formula, space group, theory, result
rhombohedral Cd1 La1 Lu1 O6 Si1, "R3, No. 146", GGA-PBEsol, conventional cell volume (hexagonal axes) 354.9 Å³; number of formula units Z 3
orthorhombic H4 Ra4 S1 Te1, "Cmmm, No. 65", vdW-DF2, conventional cell volume (Z = 2) 590.3 Å³
monoclinic ordered Mg1.25Cd0.75HfO4, "Pm, No. 6", r2SCAN+rVV10, conventional cell volume 313.6 Å³; number of atoms in the cell 28
trigonal Ni2 Ru1 Si4 V2, "P3m1, No. 156", SCAN+rVV10, conventional cell volume 125.1 Å³; number of atoms in the cell 9
orthorhombic Cu5 Ru1 Zr6, "Cmmm, No. 65", r²SCAN, conventional cell volume (24 atoms) 415.7 Å³
tetragonal Bi5 La4 Y1, "I4/m, No. 87", r2SCAN+rVV10, conventional cell volume (20 atoms) 706.6 Å³
tetragonal Ga1 Mg2 Sn3, "P4/mmm, No. 123", r²SCAN, conventional cell volume 140.4 Å³; number of atoms in the cell 6
monoclinic C1 O6 Sn2, "C2, No. 5", r²SCAN, conventional cell volume 215.4 Å³; number of atoms in the cell 18
orthorhombic rubidium, "Fddd, No. 70", r²SCAN, conventional cell volume (16 atoms) 1557 Å³
rhombohedral I6 Rb3 Y1, "R-3, No. 148", r2SCAN+rVV10, "conventional cell volume (hexagonal axes, Z = 3) 1469 Å³; volume per atom 48.97 Å³"
rhombohedral Ca1 Hg2 O2, "R-3m, No. 166", r²SCAN, "conventional cell volume (hexagonal axes, 15 atoms) 293.9 Å³; volume per atom 19.59 Å³"
orthorhombic H3 O6 Rb1 Se2, "P212121, No. 19", rVV10, conventional cell volume (48 atoms) 659.0 Å³
cubic Al1 Os1, "Pm-3m, No. 221", SevenNet-l3i5 (machine-learned potential), conventional cell volume (2 atoms) 27.52 Å³
kusachiite (copper bismuth oxide), -, r2SCAN+U, conventional cell volume (Z = 4) 422.8 Å³
monoclinic Cd1 Mg1 Te6 Zn4, "C2, No. 5", GGA-PBEsol, conventional cell volume (Z = 2) 715.9 Å³; volume per atom 29.83 Å³
V-phase Ti4Ni4Si7, -, r²SCAN, conventional cell volume (60 atoms) 767.4 Å³; volume per atom 12.79 Å³
hexagonal Bi1 Rh1 Th1, "P63mc, No. 186", r2SCAN+rVV10, conventional cell volume (Z = 2) 148.9 Å³
CsHgN3O6, R3, GGA-PBEsol, "conventional cell volume (hexagonal axes, 33 atoms) 510.0 Å³"
orthorhombic Cu5 Pd3, "Cmmm, No. 65", HSEsol, conventional cell volume (Z = 2) 203.3 Å³
rhombohedral C1 N1 Rb1, "R3m, No. 160", GGA-PBEsol, "conventional cell volume (hexagonal axes, 9 atoms) 190.4 Å³; volume per atom 21.16 Å³"
tetragonal Bi2 Ge1 Mg1, "I-42d, No. 122", HSE, conventional cell volume (16 atoms) 547.4 Å³; volume per atom 34.21 Å³
monoclinic Mo1 Na1 O6 Ta1, "Cm, No. 8", r2SCAN+rVV10, conventional cell volume (18 atoms) 239.8 Å³
rhombohedral Al1 B2 Co1 O6, "R32, No. 155", r²SCAN, conventional cell volume (hexagonal axes) 472.2 Å³; number of formula units Z 6
trigonal In1 N3 Sc2, "P-3m1, No. 164", rSCAN, conventional cell volume (6 atoms) 70.92 Å³